DFT results

Li2Mn3O7 in P-1, ion: O, by: vacancy, directions: 1 by a search for hops corrected in HSE06 (with a learned potential, which alone relaxed some or all structures) (remark: here with no correction for the supercell's size) => V_O hopping barrier E_mig for the easiest percolating pathway at the HSE06 level 2.06 eV